{"compound": "Zr2Se (100) contact to SrZnF4 (112)", "method": "r²SCAN+rVV10 with HSE06 band edges", "remark": "this method failed a lab check: a barrier's change between two metals on one substrate", "Φ_Bn [eV]": 1.00, "Φ_Bp [eV]": 6.66}